First-principles data

Within r²SCAN+rVV10, AlTe [P63/mmc] is found to have a 1D u_rms(Al) at 298 K of 0.120 Å and a 1D u_rms(Te) at 298 K of 0.116 Å.

Within r²SCAN+rVV10, a randomly substituted solid solution of Zn0.857Ge0.143Te [F-43m] is found to have an enthalpy of formation of -0.40 eV atom⁻¹.

rhombohedral Ca3MgNi8 [R3m] was studied in DFT (r2SCAN), where its normalized volume derivative of the magnetic moment, (V/M)(dM/dV) equals 2.72 and its bulk modulus (K) equals 107 GPa.

Within DFT (r2SCAN), PdAg6Au [P4/mmm] is found to have a first-neighbor distance r(Ag–Ag) of 2.86 Å, a Pd–Ag nearest-neighbor distance of 2.86 Å and an Ag–Au nearest-neighbor distance of 2.88 Å.

Within r²SCAN+rVV10 shifted to the HSE06 gap, cubic Sr2AgAs [Fm-3m] is found to have a static refractive index n(0) of 5.45, an optical dielectric constant of 29.7, a 589 nm refractive index of 2.40, a threshold energy for direct absorption of 1 per micrometer of 0.63 eV, a calculated optical absorption onset relative to Eg of 0.38 eV and a threshold energy for direct absorption of 10 per micrometer of 0.76 eV.

Pd2CuZn3Al3 [P-62m] was studied in DFT (r2SCAN), where its modulus of elasticity in shear equals 50.5 GPa, its Young modulus equals 134 GPa, its Poisson's ratio ν equals 0.33, its D_calc equals 7.21 g/cm3, its bulk modulus (K) equals 131 GPa and its universal anisotropic index equals 0.10.

Within r²SCAN and r²SCAN+rVV10, monoclinic PbSe3 [P21/m] is found to have a total (electronic + ionic) dielectric constant of 31.1.

Within r²SCAN+D3(BJ), triclinic Si4SeS5O2 [P1] (remark: doubtful: it includes the strain energy of another functional's geometry) is found to have a ΔE_mix vs. C2 Si2S3O and C2 Si2Se3O of 1.922 meV per atom.

orthorhombic triiron aluminide [Immm] was studied in DFT (r2SCAN) (remark: metallic, and in good metals electrons carry most of the heat), where its κe at 300 K (Wiedemann–Franz, PBEsol) equals 29 W/m-K, its K/G equals 2.39, its compressional wave velocity equals 6.09 km/s, its shear wave velocity equals 3.16 km/s, its Debye-averaged speed of sound equals 3.53 km/s, its Debye temperature equals 457 K and its glass limit of κ_lat equals 1.3 W/m-K.

Within r²SCAN+rVV10, LiYCdBr6 [P-31c] is found to have an energy above the convex hull of 26 meV per atom, a cohesive energy of the solid of 3.45 eV atom⁻¹ and a D_calc of 4.44 g/cm3.

Within r²SCAN+rVV10 shifted to the HSE06 gap, CsAsP2Se7 [C2] is found to have a refractive index along c* at a wavelength of 589 nm of 2.86, a nb(589 nm) of 3.29 and a real part of the refractive index for E ∥ a at 589 nm of 3.40.

The H(i) defect in hexagonal SrCo3Rh3As4 [P-6m2] was studied in DFT (r2SCAN), where its single-atom hydrogen binding energy in the host equals -0.73 eV, its change in cell volume induced by one extra hydrogen atom equals 4.4 Å^3 and its M_tot(host cell + one H atom) − M_tot(host cell) equals 0.09 μ_B.

monoclinic Ni3Rh4Ir2 [C2/m] was studied in DFT (r2SCAN), where its calculated electronic band gap Eg with SOC included equals 0.00 eV.

Within DFT (r2SCAN), a (116) slab of tetragonal Ca2YW2O8(AsO4) [I41/a] (top layer O, then O, O and O) is found to have a γ_surf of 0.86 J/m^2.

stillwellite-type LaSiBO5 [P31] was studied in DFT (r2SCAN), where its maximum polar LO phonon wavenumber equals 1144 cm-1.

Sr2Mg4AlSn3 [P-4m2] was studied in DFT (r2SCAN), where its N(EF) equals 0.27 per eV per atom.

rhombohedral Y2CS [R3m] (-2.25% biaxial strain in the (11-20) plane) was studied in DFT (PBEsol) (remark: doubtful: the gap is so narrow that the bands may be crossed or inverted), where its calculated electronic band gap equals 0.14 eV.

orthorhombic LiCuPuSe3 [Cmcm] was studied in DFT (r2SCAN), where its number of 3d electrons per copper atom in filled states equals 9.6, its normalized first moment of the occupied Cu 3d projected density of states about the VBM equals -2.25 eV, its number of 6d electrons per plutonium atom in filled states equals 2.5, its number of 5f electrons per plutonium atom in filled states equals 5.1, its normalized first moment of the occupied Pu 5f projected density of states about the VBM equals -1.38 eV and its number of 4p electrons per selenium atom in filled states equals 4.6.

Within r²SCAN+rVV10, Pb(001) on top of Ta-terminated tungsten carbide-type TaN(10−12) is found to have a work of separation of 2.16 J/m^2, an adhesion work (no more than twice the surface energy of the metal) of 0.93 J/m^2, a θc of 0 ° and a separation between the metal and substrate slabs of 2.15 Å.

Within DFT (r2SCAN), monoclinic AgZn(SO4)2 [C2/m] is found to have a number of 2p electrons per oxygen atom in filled states of 4.9 and a normalized first moment of the occupied O 2p projected density of states about the VBM of -3.67 eV.

Within DFT (r2SCAN), monoclinic Rb2Rh2US6 [C2/m] is found to have a size of the spin moment per uranium atom with spin-orbit interaction included of 1.58 μ_B.

Within DFT (PBEsol), epsilon-titanium monoxide (-0.8% biaxial strain in the (10-10) plane) is found to have a lowest ω_opt(Γ) (< 0 if imaginary) of 255.7 cm-1.

Within r²SCAN + SOC, tetragonal TiVIn2 [P4/mmm] is found to have a μ_orb of V (spins ∥ c) of -0.041 μ_B and an orbital contribution to the V magnetic moment with spins oriented along the a axis of -0.035 μ_B.

Within hybrid DFT (HSE06), tetragonal sodium tetrasulfide [I-42d] is found to have an optical dielectric constant of 4.00, a RI of 2.00, a linear birefringence of 0.187, a normal-incidence reflectance below the band gap of 0.111 and an electronic polarizability of 8.09 Å³ per formula unit.

Within hybrid DFT (HSE06), rhombohedral CaNiBr6 [R-3] is found to have a calculated min. direct gap of 1.351 eV, a GH of 10.61 GPa, a VRH Young's modulus of 27.58 GPa, an elastic stiffness c11 of 33.77 GPa, an elastic stiffness c12 of 11.39 GPa and an elastic stiffness c13 of 19.32 GPa.

Within DFT (r2SCAN), cubic ZrRuIrIn [F-43m] is found to have an enthalpy of formation of -0.66 eV atom⁻¹.

Within DFT (r2SCAN), orthorhombic Ru3Ir [Pmmn] is found to have a C_abs/V of a small sphere in water (400–700 nm) of 5.5 μm²/μm³ and a C_abs/V of a small sphere in water (700–1350 nm) of 3.1 μm²/μm³.

Y3ScIr4 [P4/mmm] was studied in DFT (r2SCAN), where its Sc–Ir nearest-neighbor distance equals 2.81 Å and its Y–Ir nearest-neighbor distance equals 2.94 Å.

trigonal LiTlPbF6 [P312] was studied in DFT (r2SCAN), where its ⟨q_Bader⟩(Li) equals 0.92 e, its ⟨q_Bader⟩(Tl) equals 1.92 e, its ⟨q_Bader⟩(Pb) equals 1.66 e and its ⟨q_Bader⟩(F) equals -0.75 e.

rhombohedral CuPt3O8 [R-3m] was studied in hybrid DFT (HSE06), where its calculated electronic band gap equals 0.00 eV.

Within r²SCAN+rVV10, I41/amd TaBO4(110) on P212121 BaGeO3(001) is found to have a work of separation of 0.906 J/m^2, a shortest nearest-neighbour distance across the interface of 1.99 Å and an interface dipole potential of 1.06 eV.

Within r²SCAN+rVV10, KH(100) with a Sr2Si(001) overlayer, lattice match 2 is found to have a work of separation of 0.366 J/m^2, a shortest nearest-neighbour distance across the interface of 2.63 Å and an interface dipole potential of 2.04 eV.